Computed values

compound, symmetry, system, functional, binding energy of one added B atom [eV], volume that one added B atom takes up [Å³], change of the cell's net moment with one B atom added [μB]
orthorhombic InBiO4, Cmmm, B(i), r2SCAN meta-GGA, 4.72, 17.3, 0.00